EuSr₂As₄ (Fdd2, #43), compare: elements by RPBE -> volume in RPBE 29.49 Å³ per atom, formation energy in RPBE -0.912 eV per atom, largest moment on an atom in RPBE 6.77 μB